First-principles data

When SbB3N4 in C2/m is calculated with rev-vdW-DF2, the unit cell volume is 353.9 Å³, the number of formula units Z is 4 and the volume per atom is 11.06 Å³.

When vanadium chromium aluminum boride (VCr2AlB4) in Pmmm is calculated with DFT-PBEsol, the unit cell volume (Z = 1) is 69.12 Å³.

We ran DFT-r2SCAN on calcium mercury oxide (Ca2HgO3) in Immm and found that its unit cell volume is 167.2 Å³ and its number of atoms in the cell is 12.

We ran DFT-r2SCAN on Ni2Sr2As2N in C2/m and found that its unit cell volume is 264.1 Å³ and its number of formula units Z is 2.

We ran rigid-ion Morse (force field) on Ge3SiO8 in P2 and found that its unit cell volume (12 atoms) is 109.5 Å³.

When La4Rh3Si in Pmm2 is calculated with DFT-r2SCAN, the unit cell volume is 195.4 Å³ and the number of formula units Z is 1.

We ran r2SCAN+rVV10 on zirconium aluminum carbide (Zr6Al5C9) in P6_3/mmc and found that its unit cell volume is 490.0 Å³ and its number of atoms in the cell is 40.

When the Mg-Rh-Al compound Mg3Rh4Al in Im-3m is calculated with DFT-PBEsol, the unit cell volume (16 atoms) is 226.1 Å³.

We ran optB86b-vdW on epsilon-InSe in P-6m2 and found that its unit cell volume is 237.6 Å³ and its number of atoms in the cell is 8.

We ran DFT-PBE on cesium cadmium nickel fluoride (Cs4CdNi3F12) in R-3m and found that its unit cell volume (hexagonal axes) is 1053 Å³ and its number of formula units Z is 3.

When the Sc-V-Ru compound ScV4Ru5 in P4/mmm is calculated with MACE-MPA-0 (machine-learned potential), the unit cell volume is 142.0 Å³ and the number of formula units Z is 1.

When V4AuAlC2 in P-6m2 is calculated with DFT (LDA), the unit cell volume is 92.95 Å³ and the number of formula units Z is 1.

We ran r2SCAN+D3(BJ) on Al3Cd3Sb3SO2 in Cm and found that its unit cell volume is 565.5 Å³ and its number of formula units Z is 2.

When Si2CN4 in Aea2 is calculated with optB88-vdW, the unit cell volume (Z = 4) is 370.7 Å³.

When Heusler InCu2Lu is calculated with TM, the unit cell volume is 267.7 Å³ and the number of formula units Z is 4.

We ran WC on Mg3CdF8 in C2/m and found that its unit cell volume (24 atoms) is 292.3 Å³.

We ran r2SCAN+D4 on Bi2Ge4Se7 in R-3m and found that its unit cell volume (hexagonal axes, 39 atoms) is 1030 Å³.

When yttrium scandium platinum antimonide (YSc3Pt4Sb4) in P-43m is calculated with DFT-PBEsol, the unit cell volume is 258.4 Å³ and the number of atoms in the cell is 12.

We ran SCAN+rVV10 on BaHAt in P4/nmm and found that its unit cell volume is 179.8 Å³ and its number of formula units Z is 2.

When Rh6CoCuGa8 in I4/mmm is calculated with MACE-MPA-0 (machine-learned potential), the unit cell volume (Z = 2) is 438.5 Å³.

We ran DFT-PBEsol on C15 Co2Nb and found that its unit cell volume (24 atoms) is 292.9 Å³.

When MgRa2H2S2 in Pnma is calculated with DFT-HSE06, the unit cell volume is 695.5 Å³, the number of atoms in the cell is 28 and the volume per atom is 24.84 Å³.

When CaZrPd2 in P4/mmm is calculated with DFT-PBEsol, the unit cell volume (4 atoms) is 80.19 Å³.

When Al8C3Si3 in C2/m is calculated with PET-OMat-S (machine-learned potential), the unit cell volume is 442.9 Å³ and the number of formula units Z is 2.